{"formula": "yttrium oxytungstate", "sg": "P212121", "case": "oxygen vacancy defect (VO), Wyckoff site 4a, x = 0.08, y = 0.84, z = 0.03", "xc": "r2SCAN with HSE06 band edges", "remark": "further charges may be stable", "no. of unpaired electrons for defect charge +2": 0.00, "no. of unpaired electrons for defect charge +1": 1, "no. of unpaired electrons for defect charge 0": 2}
{"formula": "Cr1 Ga1 Mn1 Nb1", "sg": "F-43m", "xc": "r2SCAN", "interband imaginary permittivity ε″ at 0.5 eV": 39, "interband imaginary permittivity ε″ at 0.75 eV": 29, "interband imaginary permittivity ε″ at 1 eV": 21, "interband imaginary permittivity ε″ at 1.25 eV": 24, "interband imaginary permittivity ε″ at 1.5 eV": 24, "interband imaginary permittivity ε″ at 2 eV": 26}
{"formula": "Ag1 Au1 In2 Zr8", "sg": "C2/m", "xc": "r2SCAN", "density [g/cm^3]": 8.072, "mean nearest-neighbor separation [Å]": 3.071, "lattice parameter a [Å]": 8.696, "cell length b [Å]": 8.717, "cell length c [Å]": 7.198, "conventional unit cell angle β [deg]": 107.6}
{"formula": "Ag2 Au3 In2", "sg": "C2/m", "xc": "r2SCAN", "N(E_F) [per eV per atom]": 0.29}
{"formula": "Y2ZnHfO6", "sg": "C2/m", "xc": "HSE06", "mean distance between the hafnium site and the 6 closest atoms [Å]": 2.061}
{"formula": "Ir1 Ni2 O6 Zn1", "sg": "R3", "case": "temp. 300 K", "xc": "r2SCAN+U", "lattice thermal conductivity (k_L) [W/m-K]": 7.3, "k_L (no isotope scattering) [W/m-K]": 7.4, "κ_ph with boundary scattering for 100 nm grains [W/m-K]": 4.4, "phonon thermal diffusivity D_ph [mm²/s]": 2.4, "ρc_v [MJ/(m³ K)]": 3.12, "heat-capacity-weighted anharmonic linewidth (% of frequency)": 1.8}
{"formula": "YMgInGa", "sg": "Pmmm", "xc": "r2SCAN", "C44 [GPa]": 53.8, "C55 [GPa]": 54.2, "C66 [GPa]": 51.1}
{"formula": "Li2 Ni1 O8 W2", "sg": "P-1", "case": "temp. 300 K", "xc": "r2SCAN+U", "a-axis κ_ph within one 100 nm crystallite [W/m-K]": 4.3, "b-axis lattice thermal conductivity of a single 100 nm grain [W/m-K]": 3.9, "c-axis lattice thermal conductivity of a single 100 nm grain [W/m-K]": 3.9}
{"formula": "F7 La1 Sn1", "sg": "P21/c", "case": "temp. 300 K", "xc": "r2SCAN", "size of cubic forces relative to harmonic forces in per cent for classical thermal motion": 19, "four-phonon scattering as a percentage of all scattering of heat-carrying phonons": 16, "percentage of lattice thermal conductivity from wave-like tunnelling": 25}
{"formula": "LiCa2C3H", "sg": "P4/mbm", "xc": "r2SCAN", "theoretical direct band gap [eV]": 1.91}
{"formula": "calcite-type chromium borate", "xc": "r2SCAN+U and HSE06", "static k value": 7.9}
{"formula": "Ag3 Cd1 Pt6", "sg": "Pm", "case": "(010) biaxial strain, ε = +1.5%", "xc": "mBEEF", "theoretical energy gap [eV]": 0.00}